First-principles data

According to HSE06@PBE, neutral interstitial cadmium (Cd_i) in CdZn2O3 (Cmc21) (24-atom cell) has a calculated maximum gap around the Fermi energy of 0.908 eV and a calculated occupied-unoccupied gap of 0.908 eV.